{"formula": "MnCo0.75Ni0.25Si", "sg": "Pnma", "case": "random alloy", "xc": "r²SCAN", "mean sizes of spin moments in atomic spheres (Mn) [μB]": 3.30, "mean sizes of spin moments in atomic spheres (Co) [μB]": 0.80, "mean sizes of spin moments in atomic spheres (Ni) [μB]": 0.20, "mean sizes of spin moments in atomic spheres (Si) [μB]": 0.11}
{"formula": "HfPd2Al", "sg": "P63/mmc, #194", "xc": "GAM", "formation energy [eV per atom]": -0.49}